At the r²SCAN+rVV10 with HSE06 band edges level, the Cd vacancy in Ag2 Cd1 Ge1 Se1 Te3 (Cm, #8) shows a N_unpaired (q = 0) of 0.00, a N_unpaired (q = -1) of 1 and a N_unpaired (q = -2) of 0.00.